First-principles data

formula	symmetry	functional	formation energy [eV/atom]
ZrHfGeS6	P3m1	r2SCAN+rVV10	-1.35